First-principles data

[DFT (r2SCAN)] Ag3US4 (space group P2/c): largest spin moment within a sphere = 1.27 μB
[DFT (r2SCAN)] La3Fe2Si7 (space group Cmmm): largest spin moment within a sphere = 1.56 μB
[DFT (r2SCAN)] YCoGa (space group C2/m): largest spin moment within a sphere = 1.32 μB
[DFT (r2SCAN)] Rb4OsO4 (space group I4/m): largest spin moment within a sphere = 0.81 μB
[DFT (r2SCAN)] CuAuF4 (space group P-1): largest spin moment within a sphere = 0.70 μB, best other order less best altermagnet = -35 meV per magnetic atom
[DFT (r2SCAN)] KCuPaS3 (space group Cmcm): largest spin moment within a sphere = 0.93 μB
[r²SCAN+U] NaCr3O8 (space group C2/m): largest spin moment within a sphere = 2.32 μB
[r²SCAN+U] CsK2Mn3(P2O7)2Cl (space group P2/c): largest spin moment within a sphere = 4.26 μB
[r²SCAN+U] Fe2BP3O12 (space group P63/m): largest spin moment within a sphere = 4.02 μB, mean spin splitting in the top 1 eV of filled states = 0.015 eV, mean spin splitting in the bottom 1 eV of empty states = 0.004 eV, best other order less best altermagnet = 1.3 meV per magnetic atom
[DFT (r2SCAN)] ZnInCrS4 (space group Imma): largest spin moment within a sphere = 2.78 μB, best other order less best altermagnet = -25 meV per magnetic atom
[r²SCAN+U] CsAgFeF6 (space group Pnma): largest spin moment within a sphere = 4.05 μB
[r²SCAN+U] MgFeO(PO4) (space group Cc): largest spin moment within a sphere = 3.87 μB, best other order less best altermagnet = -1.3 meV per magnetic atom
[DFT (r2SCAN)] ZrFeAl3 (space group Pnma): largest spin moment within a sphere = 1.82 μB, best other order less best altermagnet = -61 meV per magnetic atom
[DFT (r2SCAN)] Ca2MnPd3As4 (space group P-4m2): largest spin moment within a sphere = 3.92 μB
[r²SCAN+rVV10] Na3Np2SbTe6 (space group C2/m): largest spin moment within a sphere = 3.85 μB
[DFT (r2SCAN)] CuF3 (space group P6322): largest spin moment within a sphere = 1.12 μB, mean spin splitting in the top 1 eV of filled states = 0.029 eV, mean spin splitting in the bottom 1 eV of empty states = 0.067 eV, best other order less best altermagnet = 39 meV per magnetic atom